First-principles data

crystalline TaTiN₂ gate on HfSiO₄, with 4.5 O/nm² at the interface | r²SCAN (remark: a learned potential made the glass) | separated-electrode WF: 5.558 eV
Pb₄Zr₃TiO₁₂ in P1, triclinic, hole carriers | HSE06+SOC | 900 K Seebeck coefficient when doped to 1e+18 carriers per cubic centimeter: 698 μV/K | 900 K Seebeck coefficient when doped to 1e+19 carriers per cubic centimeter: 500 μV/K | 900 K Seebeck coefficient when doped to 1e+20 carriers per cubic centimeter: 303 μV/K | 900 K Seebeck coefficient when doped to 1e+21 carriers per cubic centimeter: 116 μV/K
Zr₄InN₂ in Cmcm, orthorhombic | r²SCAN | ε_2 at 0.5 eV excluding the intraband (Drude) term: 52 | ε_2 at 0.75 eV excluding the intraband (Drude) term: 36 | ε_2 at 1 eV excluding the intraband (Drude) term: 33 | ε_2 at 1.25 eV excluding the intraband (Drude) term: 27 | ε_2 at 1.5 eV excluding the intraband (Drude) term: 23 | ε_2 at 2 eV excluding the intraband (Drude) term: 17
Ba₂CoGe₂O₇ in P4̄2₁m, tetragonal | r2SCAN+U shifted to the HSE06 gap | E_onset (direct absorption, α = 1/μm): 4.63 eV | calculated blueshift of the absorption onset from the bandgap: 0.92 eV | E_onset (direct absorption, α = 10/μm): 5.53 eV | direct-transition absorption coefficient α(589 nm): 0.00 per μm | ideal PCE at 0.5 μm absorber thickness (direct transitions only): 0.0 %
LiGePSe in R3m, rhombohedral | r²SCAN (remark: without LO-TO splitting) | highest-frequency Γ mode without LO–TO splitting: 431 cm⁻¹
MgCoNi₂C in P4/mmm, tetragonal | r²SCAN | volume per atom: 10.7 A^3/atom
C14H12N4PbS2 in Pc | r2SCAN+SOC | hole-band spin splitting: 0.00 meV | conduction-band spin splitting: 34 meV | spin-splitting coefficient α for conduction electrons: 0.24 eV Å
Sr2Zn3Al4Sn in P-4m2 | r²SCAN | minimum zinc–aluminum bond distance d_min: 2.54 Å | minimum aluminum–tin bond distance d_min: 2.75 Å | minimum strontium–zinc bond distance d_min: 3.33 Å
CsKAg₂Te₂ in P3̄m1, trigonal | GGA-PBEsol | lowest zone-center optical phonon frequency (negative if imaginary): 35.70 cm⁻¹
InGa2Te3 in C2/m | r2SCAN and r2SCAN+rVV10 | high-frequency dielectric constant: 8.81 | lattice contribution to the permittivity ε_latt: 2.30 | index of refraction: 2.97 | Δn: 0.309 | sub-bandgap reflectance: 0.246 | electronic polarizability: 33.3 Å³ per formula unit
BiMgNi₂O₆ in R3, rhombohedral | r2SCAN+U | Bi 6s partial density of states at the Fermi level per eV per Bi atom: 0.002 | Bi 6p partial density of states at the Fermi level per eV per Bi atom: 0.009 | Ni 3d partial density of states at the Fermi level per eV per Ni atom: 0.27 | O 2p partial density of states at the Fermi level per eV per O atom: 0.22
Bi₇IrBr₁₂ in R3̄m, rhombohedral | r2SCAN+rVV10 | calculated smallest same-k valence-to-conduction gap with SOC: 0.94 eV